Calculated properties

## Pm-3m TbZn(111) on P-3m1 Ag2BaS2(0001)
r2SCAN+rVV10 results
remark: this method failed a lab check: work of separation
work of separation: 2.45 J/m²

## NiOF₃ [No. 12], -2.4% uniaxial strain parallel to [010]
PBEsol+DMFT results
largest lasting moment of a d shell in the paramagnet: 1.861 μB
largest instantaneous moment of a d shell: 1.896 μB

## (0 1 0) Sr₂InNbO₆ surface [No. 14], top layer O, then O and Sr
r²SCAN results
surface energy: 1.29 J/m2

## vanadium(III) oxyfluoride [No. 14]
r2SCAN+U results
magnetisation: 0.71 T

## CaMg₆Ni₆ [No. 71]
r²SCAN results
volume: 15.4 Å³/atom

## K₂LiBaBr₅ [No. 36]
r2SCAN+rVV10 results
calculated band gap: 4.87 eV

## marcasite iron disulphide, valence-band holes
HSE06 + spin-orbit coupling results
highest power factor over relaxation time (300 K): 6.5 ×10¹⁰ W/(m K² s)
highest power factor over relaxation time (600 K): 17 ×10¹⁰ W/(m K² s)
highest power factor over relaxation time (900 K): 37 ×10¹⁰ W/(m K² s)

## rubidium neodymium tetraphosphate [No. 14]
r²SCAN results
hole mass (at 7° from a): 18 m_e
hole mass (along b): 38 m_e